Crystal  Symmetry  Functional  Unit cell volume (Z = 2) [Å³]  Volume per atom [Å³]
monoclinic Li₄Bi₂WO₁₀  Pc  r2SCAN+U  398.1  11.71